Simulation summary

1. Bi2 I1 O4 Y1 (P4/mmm): r2SCAN+rVV10 magnetic moment 0.00 μB/formula unit